{"compound": "Ba₂AgAu₄Bi₃", "space_group": "P4̄m2", "method": "rev-vdW-DF2", "density of states within about 0.2 eV of the Fermi energy [states/eV per atom]": 0.313}
{"compound": "ScCo2BSi", "space_group": "I4mm", "system": "(100) surface, 7.2 Å film", "method": "GAM", "density of states within about 0.2 eV of the Fermi energy [states/eV per atom]": 0.647}
{"compound": "VRuAgAu", "space_group": "Pmmm", "method": "DFT (PBEsol)", "density of states within about 0.2 eV of the Fermi energy [states/eV per atom]": 0.608, "spin polarisation near the Fermi level [%]": 74.11, "G_Hill [GPa]": 77.91, "VRH-averaged elastic modulus E [GPa]": 206.9, "maximum local spin moment [μ_B]": 1.317, "Poisson's ratio (Hill)": 0.328}
{"compound": "TiIr₂Al", "space_group": "Fm3̄m", "method": "DFT-LDA", "density of states within about 0.2 eV of the Fermi energy [states/eV per atom]": 1.250, "⟨v_F⟩ [10⁵ m/s]": 2.077}